Calculated properties

compound; space group; system; functional; remark; result
AlO3Ti; R-3; in the unit cell of TiRuO3; GGA-PBEsol; -; frequency of the lowest Γ-point optical mode (negative values denote imaginary frequencies) 179.5 1/cm
Cd2Hg3Te5; R3m; -3% biaxial strain in the (0001) plane; SevenNet-l3i5 (machine-learned potential); -; frequency of the lowest Γ-point optical mode (negative values denote imaginary frequencies) 16.22 1/cm
F6YZr; Fm-3m; -; GGA-PBEsol; -; frequency of the lowest Γ-point optical mode (negative values denote imaginary frequencies) 59.26 1/cm
CuSe2Y; R-3m; -; r²SCAN; -; frequency of the lowest Γ-point optical mode (negative values denote imaginary frequencies) 60.92 1/cm
GaAl4BAs6; Cm; on the lattice of GaAl4BP6; r²SCAN; -; frequency of the lowest Γ-point optical mode (negative values denote imaginary frequencies) 50.46 1/cm
NbCo3Al2; P4/mmm; at 5 GPa; GGA-PBEsol; -; frequency of the lowest Γ-point optical mode (negative values denote imaginary frequencies) 141.3 1/cm
AlInSb2; P3m1; (0001) in-plane biaxial strain of -0.75%; r²SCAN; -; "frequency of the lowest Γ-point optical mode (negative values denote imaginary frequencies) 40.04 1/cm; isotropic average of the lattice thermal conductivity tensor at room temperature 16.84 W/mK; phonon thermal conductivity perpendicular to the c-axis at room temperature 18.41 W/mK; c-axis lattice thermal conductivity at room temperature 13.70 W/mK; isotropic average of the lattice thermal conductivity tensor at room temperature in the absence of isotopic disorder 17.02 W/mK"
BeHg4S4Se; R3m; -; MACE-MPA-0 (machine-learned potential); -; frequency of the lowest Γ-point optical mode (negative values denote imaginary frequencies) 19.79 1/cm
HfPtS2Se2; C2/m; -; r2SCAN+rVV10; doubtful; frequency of the lowest Γ-point optical mode (negative values denote imaginary frequencies) -76.89 1/cm
MnRh2Si; Fm-3m; -; GGA-PBEsol; -; frequency of the lowest Γ-point optical mode (negative values denote imaginary frequencies) 175.2 1/cm
silicon carbide (SiC); P3m1; ε_[11-20] = -3%, uniaxial; Vashishta (force field); -; frequency of the lowest Γ-point optical mode (negative values denote imaginary frequencies) 148.7 1/cm
As5Ga3In2; I-4m2; -; r²SCAN; -; frequency of the lowest Γ-point optical mode (negative values denote imaginary frequencies) 46.66 1/cm
cesium sodium indium chloride (Cs2NaInCl6); Fm-3m; in the unit cell of Cs2AgInCl6; PBEsol+D4; -; frequency of the lowest Γ-point optical mode (negative values denote imaginary frequencies) 26.28 1/cm
MgRhY2; P4/mmm; -; GGA-PBEsol; -; "frequency of the lowest Γ-point optical mode (negative values denote imaginary frequencies) 82.29 1/cm; phonon-limited in-plane resistivity ρ_ab at room temperature 26.21 μΩ cm; phonon-induced electrical resistivity in the c direction at room temperature 46.13 μΩ cm; dimensionless electron–phonon coupling λ_el-ph 0.507; electron mean free path (EMFP) at room temperature 4.688 nm"
GaMgSe2Te2Tl; C2; +4.5% [001]/[010] shear strain; HSE; -; frequency of the lowest Γ-point optical mode (negative values denote imaginary frequencies) 52.39 1/cm
half-Heusler MgPtSb; -; (110) in-plane biaxial strain of +0.5%; HSE; -; frequency of the lowest Γ-point optical mode (negative values denote imaginary frequencies) 134.8 1/cm
AlB4N5; Imm2; -; PET-OMat-S+D3(BJ) (machine-learned potential); -; "frequency of the lowest Γ-point optical mode (negative values denote imaginary frequencies) 286.0 1/cm; isotropic average of the lattice thermal conductivity tensor at room temperature 168.6 W/mK; isotropic average of the lattice thermal conductivity tensor at room temperature in the absence of isotopic disorder 190.1 W/mK"
AgGaMn2Te4; I-42m; in the unit cell of AgMn2InTe4; HSE; -; frequency of the lowest Γ-point optical mode (negative values denote imaginary frequencies) 43.14 1/cm
MgSe2; R-3m; (0001) in-plane biaxial strain of +3.6%; r²SCAN; -; frequency of the lowest Γ-point optical mode (negative values denote imaginary frequencies) 83.14 1/cm
InMgZr2; P4/mmm; -; PET-OMAD-S (machine-learned potential); -; frequency of the lowest Γ-point optical mode (negative values denote imaginary frequencies) 110.8 1/cm
Se4W; P4/mcc; -; GGA-PBEsol; -; frequency of the lowest Γ-point optical mode (negative values denote imaginary frequencies) -167.0 1/cm
Ge9Si; I-4m2; ε_[110] = -0.8%, uniaxial; HSE; -; frequency of the lowest Γ-point optical mode (negative values denote imaginary frequencies) 67.23 1/cm
TlBr2I; C2/m; -; rVV10; -; frequency of the lowest Γ-point optical mode (negative values denote imaginary frequencies) 21.96 1/cm
Au6InSn; P-6m2; -; GGA-PBEsol; -; frequency of the lowest Γ-point optical mode (negative values denote imaginary frequencies) 38.26 1/cm
FeMnMo2; F-43m; -; r²SCAN; -; frequency of the lowest Γ-point optical mode (negative values denote imaginary frequencies) 199.3 1/cm
nickel(II) oxide (NiO); P4_2/mmc; -; WC; -; frequency of the lowest Γ-point optical mode (negative values denote imaginary frequencies) 204.0 1/cm
TaNi6Zn; P-6m2; -; PET-OMat-S (machine-learned potential); -; frequency of the lowest Γ-point optical mode (negative values denote imaginary frequencies) 102.3 1/cm
MnNi5; Cmmm; +3.38% [100]/[010] shear strain; r²SCAN; -; frequency of the lowest Γ-point optical mode (negative values denote imaginary frequencies) 185.5 1/cm
HfNi2Zr; Amm2; -; SevenNet-l3i5 (machine-learned potential); -; frequency of the lowest Γ-point optical mode (negative values denote imaginary frequencies) 85.69 1/cm
BeMg2P2; P3m1; -; GGA-PBEsol; -; "frequency of the lowest Γ-point optical mode (negative values denote imaginary frequencies) 123.9 1/cm; average high-frequency dielectric constant 9.288; polarization-averaged long-wavelength refractive index 3.048"
Zn2Si; Fm-3m; -1% biaxial strain in the (001) plane; GGA-PBEsol; -; frequency of the lowest Γ-point optical mode (negative values denote imaginary frequencies) 135.1 1/cm
Cu4InSc; F-43m; -; GGA-PBEsol; -; frequency of the lowest Γ-point optical mode (negative values denote imaginary frequencies) 104.6 1/cm